Calculated properties

compound	space group	method	largest acousto-optic figure of merit for longitudinal sound [10⁻¹⁵ s³/kg]	largest Brillouin figure n⁷p²/ρv [10⁻⁹ m² s/kg]	change of the mean refractive index with pressure [10⁻³ per GPa]	largest stress-optic coefficient [per TPa]
tetragonal HfO<sub>2</sub>	-	r2SCAN	1.32	67.8	1.23	4.12
ZrOS	P213	r²SCAN+rVV10	2.59	129.3	3.03	7.20
HoAlO<sub>3</sub> perovskite	-	r²SCAN+rVV10	0.11	9.3	0.16	1.78